DFT results

Formula  Symmetry  Case  Functional  Lowest zone-centre optic mode frequency (negative when imaginary) [cm⁻¹]
TiTaWAl  #99  -  BEEF-vdW  128.7
C₂H₃AgClN  #11  at 6 GPa  PET-OMat-S+D3(BJ) (machine-learned potential)  53.37